monoclinic PbZrO₄ in P2/c, element: Zr; harmonic phonons in HSE06 (as a correction to r²SCAN's); lowest HSE06 optical phonon frequency at Γ (negative if imaginary): 104 cm⁻¹; highest Γ-point phonon frequency without LO-TO splitting (HSE06): 714 cm⁻¹; lowest phonon frequency at cell-doubling wavevectors (HSE06, negative if imaginary): 63 cm⁻¹; frequency of the most unstable phonon mode in HSE06 (negative, or 0 if all modes are stable): 0 cm⁻¹; highest phonon wavenumber from the HSE06 hybrid functional: 720 cm⁻¹; average vibrational frequency calculated with the HSE06 hybrid functional: 337 cm⁻¹